DFT results

Task: estimate the r²SCAN result for BaTb2Rh3Ir3 (space group P-3m1).
Answer: unit cell volume 333.7 Å³, number of atoms in the cell 18 and volume per atom 18.54 Å³

Q: What does PET-OMAD-S (machine-learned potential) give for BaCu2Si2N (space group Fmmm)?
A: The unit cell volume (Z = 4) is 389.9 Å³.

Task: estimate the GGA-PBEsol result for MgHf3N4 (space group I4/mmm).
Answer: unit cell volume 176.9 Å³ and number of atoms in the cell 16

Q: What does r²SCAN give for HfZrTi2O8 (space group Pmmm)?
A: The unit cell volume is 139.3 Å³, the number of formula units Z is 1 and the volume per atom is 11.61 Å³.